Calculated properties

According to LDA, Ag2PtZn [P-6m2, #187] has a unit cell volume (4 atoms) of 59.81 Å³.
According to r²SCAN, Y2ZrZn6 [P6/mmm] has a unit cell volume of 169.5 Å³ and a number of formula units Z of 1.